## Be13Sb (Fm-3c)
r2SCAN+rVV10 results
conventional cell volume: 1080 Å³
number of formula units Z: 8

## SrIn$_{4}$ (I4/mmm, tetragonal)
DFT (PBEsol) results
cell volume V: 284.5 Å³
number of formula units Z: 2

## Gd3VO6 (Cmc21)
r2SCAN meta-GGA results
unit cell volume: 559.2 Å³
number of atoms in the cell: 40

## FeCoPd (Pmm2, orthorhombic)
EAM (force field) results
cell volume (6 atoms): 76.13 Å³
volume per atom: 12.69 Å³

## Ba$_{2}$OsO$_{5}$ (P4/mmm, tetragonal)
r2SCAN meta-GGA results
cell volume: 135.4 Å³
number of atoms in the cell: 8

## Tl$_{2}$VO$_{4}$(AsO$_{4}$) (I$\bar{4}$, tetragonal)
r2SCAN+rVV10 results
volume of the conventional unit cell: 277.4 Å³
number of atoms in the cell: 24
volume per atom: 11.56 Å³

## LuZrTi$_{2}$P$_{2}$ (I4mm, tetragonal)
HSE12s results
cell volume V (Z = 2): 204.4 Å³

## rock-salt SnTe
DFT-LDA results
volume of the unit cell: 242.6 Å³
number of atoms in the cell: 8
volume per atom: 30.33 Å³

## Pt$_{2}$GaSe$_{5}$F (Pnma, orthorhombic)
r2SCAN+rVV10 results
unit cell volume: 738.7 Å³
number of formula units Z: 4

## LaTi2Ga4 (I4/mmm)
SOGGA results
unit cell volume: 250.6 Å³
number of formula units Z: 2

## MgCd3S4 (C2/m)
DFT (PBEsol) results
unit cell volume (16 atoms): 306.5 Å³

## Ge$_{2}$Bi$_{2}$SeTe$_{4}$ (Cm, monoclinic)
r2SCAN+rVV10 results
cell volume V (18 atoms): 571.3 Å³

## wurtzite SiC
DFT-LDA results
unit cell volume: 40.96 Å³
number of atoms in the cell: 4

## HoRh$_{2}$P$_{2}$ (I4/mmm, tetragonal)
r2SCAN meta-GGA results
unit-cell volume (30 atoms): 470.1 Å³

## Pd$_{2}$NiSb$_{4}$ (R$\bar{3}$m, rhombohedral)
r2SCAN meta-GGA results
cell volume (hexagonal axes): 442.5 Å³
number of formula units Z: 3

## Cd$_{2}$Cu (I4/mmm, tetragonal)
SevenNet-l3i5 (machine-learned potential) results
remark: doubtful: it relaxed to a cell whose proportions differ from the given one's by over 8%
cell volume V: 109.2 Å³
number of atoms in the cell: 6
volume per atom: 18.20 Å³

## Ca$_{2}$NiSi$_{3}$ (Fddd, orthorhombic)
r2SCAN meta-GGA results
conventional cell volume: 1907 Å³
number of atoms in the cell: 96

## Pt$_{2}$CrTiO$_{6}$ (Cmmm, orthorhombic)
r2SCAN+U results
unit cell volume: 452.8 Å³
number of formula units Z: 4

## Zr4V4Ge3Si (P4mm)
r2SCAN meta-GGA results
unit cell volume (12 atoms): 203.5 Å³

## Sm$_{3}$B$_{2}$N$_{4}$ (Immm, orthorhombic)
DFT (PBE) results
volume of the unit cell (Z = 2): 233.1 Å³

## eta-MgZn$_{2}$
DFT (PBEsol) results
unit-cell volume: 190.3 Å³
number of formula units Z: 4

## Rb$_{2}$KHg$_{3}$F$_{12}$ (C2/m, monoclinic)
r2SCAN meta-GGA results
cell volume: 677.9 Å³
number of atoms in the cell: 36

## ZnTi$_{2}$Te$_{4}$ (C2/m, monoclinic)
HSE06 hybrid DFT results
conventional cell volume (Z = 2): 344.0 Å³

## CsCl-type ScCu
r2SCAN+rVV10 results
unit cell volume (2 atoms): 33.52 Å³
volume per atom: 16.76 Å³

## Zr$_{2}$Sn (Cmmm, orthorhombic)
SG4 results
unit-cell volume (12 atoms): 259.1 Å³
volume per atom: 21.59 Å³

## RbCoCrF$_{6}$ (P312, trigonal)
PET-OMat-S (machine-learned potential) results
volume of the conventional unit cell: 154.5 Å³
number of atoms in the cell: 9

## SrCa$_{3}$N$_{2}$F$_{2}$ (P$\bar{4}$m2, tetragonal)
HSE06 hybrid DFT results
unit cell volume (16 atoms): 265.9 Å³

## Li$_{2}$Ba$_{2}$Mn$_{6}$P$_{4}$OSe$_{2}$ (I4/mmm, tetragonal)
r2SCAN meta-GGA results
unit cell volume: 662.0 Å³
number of formula units Z: 2
volume per atom: 19.47 Å³

## Hf5Fe4Au (P4/mmm)
SG4 results
unit cell volume (Z = 1): 156.6 Å³

## WMoSe$_{2}$Te$_{2}$ (Cm, monoclinic)
MACE-MPA-0+D3(BJ) (machine-learned potential) results
cell volume: 272.8 Å³
number of atoms in the cell: 12

## Pb$_{4}$SeTe$_{3}$ (Cmmm, orthorhombic)
mBEEF results
unit cell volume: 530.3 Å³
number of formula units Z: 2

## CdPbSSe (P$\bar{6}$m2, hexagonal)
HISS+SOC results
conventional cell volume (8 atoms): 196.4 Å³